r2SCAN meta-GGA run on HgSnSe2 (space group P4/mmm) finished: cell volume (Z = 1) = 100.9 Å³
r2SCAN meta-GGA run on YMgZnIn (space group F-43m, #216) finished: volume of the unit cell = 353.0 Å³, number of formula units Z = 4
r2SCAN+rVV10 run on Bi3InTe6 (space group R3m) finished: unit cell volume (hexagonal axes) = 1021 Å³, number of formula units Z = 3
r2SCAN meta-GGA run on SrB6 (space group Pm-3m, #221) finished: unit cell volume = 73.49 Å³, number of formula units Z = 1, volume per atom = 10.50 Å³
DFT (PBEsol) run on LuKO2 (space group R-3m, #166) finished: unit-cell volume (hexagonal axes) = 210.8 Å³, number of formula units Z = 3
DFT (PBEsol) run on SrCoGaO6 (space group P312, #149) (remark: doubtful: the run may have ended in a false, metastable or unconverged electronic or spin state) finished: unit-cell volume = 114.4 Å³, number of atoms in the cell = 9
r2SCAN meta-GGA run on Sr2LaRh9 (space group R-3m, #166) finished: unit cell volume (hexagonal axes, Z = 3) = 655.2 Å³, volume per atom = 18.20 Å³
SevenNet-l3i5 (machine-learned potential) run on galena (PbS) (space group Fm-3m, #225) finished: cell volume = 217.0 Å³, number of atoms in the cell = 8
OFR2 run on CaNiSi (space group P4/nmm, #129) finished: unit-cell volume = 108.5 Å³, number of formula units Z = 2
HSE06 hybrid DFT run on NiCu6 (space group C2/m) finished: unit cell volume = 163.9 Å³, number of atoms in the cell = 14, volume per atom = 11.70 Å³
HSE06 hybrid DFT run on NaBC2O6 (space group C2, #5) finished: unit cell volume (Z = 2) = 247.6 Å³
DFT (PBEsol) run on IrTl2SbO8 (space group Cmmm) (remark: doubtful) finished: unit cell volume = 313.8 Å³, number of formula units Z = 2
DFT (PBEsol) run on SrSn2Te3 (space group P-3m1, #164) finished: unit cell volume (Z = 1) = 198.8 Å³
HSE06 hybrid DFT run on Ba2SnSe2S2 (space group P21/m, #11) finished: conventional cell volume (14 atoms) = 449.1 Å³
DFT (PBE) run on Li4RuIrO6 (space group C2, #5) finished: cell volume (Z = 2) = 221.1 Å³, volume per atom = 9.214 Å³
BLYP run on AlCl3 (space group C2/m, #12) (remark: it relaxed far from the starting structure) finished: unit cell volume = 689.3 Å³, number of atoms in the cell = 16, volume per atom = 43.08 Å³